Formula	Symmetry	Case	Method	Remark	Energy of CH4's fragments side by side in r2SCAN [eV]
tetragonal O5SiSr3	I4/mcm, no. 140	(112) surface plane	DFT (r2SCAN)	on (112), C next to Sr, H to O	-0.23